Calculated properties

Calculations on the Ge0.5625Si0.4375/Ge0.09375Si0.90625 heterojunction on a (001) Ge0.09375Si0.90625 substrate with HSE06 + SOC yield a conduction band discontinuity ΔE_c (positive if higher in Ge0.09375Si0.90625) of -0.183 eV, a valence band discontinuity ΔE_v (positive if higher in Ge0.5625Si0.4375) of 0.484 eV, a calculated band gap E_g of Ge0.5625Si0.4375 of 0.778 eV and a calculated band gap E_g of Ge0.09375Si0.90625 of 1.08 eV.

With r2SCAN, we obtain for Se₄Zr₃ in Cmmm, orthorhombic (remark: metallic, and in good metals electrons carry most of the heat) a ratio of bulk to shear moduli (K/G) of 2.06, a P-wave velocity V_P of 4.77 km/s, a transverse sound velocity of 2.59 km/s, a Debye sound velocity v_D of 2.89 km/s, a Debye temperature T_D of 305 K and a κ_L,min of 0.70 W/(m·K).